First-principles data

ScBN2 (space group P-6m2), on the lattice of AlBN2
functional: LDA+SOC
mean density of states in a window of roughly ±0.2 eV centred on E_F: 0.454 states/eV per atom
average v_F: 2.597 10⁵ m/s

TiWC (space group No. 65)
functional: DFT-LDA
mean density of states in a window of roughly ±0.2 eV centred on E_F: 0.514 states/eV per atom